Computed values

1. AgGa2Ti (#123): HSE06 lowest optical-branch frequency at the BZ center (negative for an imaginary mode) 106.8 cm-1
2. Nb3WO8 (Pm-3m), +2.4% uniaxial strain along [111]: HSE06 lowest optical-branch frequency at the BZ center (negative for an imaginary mode) -495.4 cm-1
3. Ru3W (#194): PBEsol lowest optical-branch frequency at the BZ center (negative for an imaginary mode) 102.7 cm-1
4. ZnSiO3 (R3c): MACE-MPA-0+D3(BJ) (machine-learned potential) lowest optical-branch frequency at the BZ center (negative for an imaginary mode) 83.85 cm-1
5. AuGa2Zr (#123), at 1.5 GPa: SG4 lowest optical-branch frequency at the BZ center (negative for an imaginary mode) 74.21 cm-1
6. Ag2CdSiSe3Te (Cm), -3% biaxial strain in the (100) plane: r2SCAN lowest optical-branch frequency at the BZ center (negative for an imaginary mode) 20.17 cm-1
7. Cu4Mg3Sn (#139): SOGGA lowest optical-branch frequency at the BZ center (negative for an imaginary mode) 69.98 cm-1
8. RbAlSi (P63/mmc): PBEsol lowest optical-branch frequency at the BZ center (negative for an imaginary mode) 51.00 cm-1
9. AlRhW2 (#25): HSE06 lowest optical-branch frequency at the BZ center (negative for an imaginary mode) -75.04 cm-1
10. Cs2KP (#225): PET-OMat-S+D3(BJ) (machine-learned potential) lowest optical-branch frequency at the BZ center (negative for an imaginary mode) 65.68 cm-1
11. NiSnO3 (R-3), -2.25% uniaxial strain along [11-20]: B3LYP lowest optical-branch frequency at the BZ center (negative for an imaginary mode) 143.1 cm-1
12. Y2CS (P63/mmc): HSE06 lowest optical-branch frequency at the BZ center (negative for an imaginary mode) 65.75 cm-1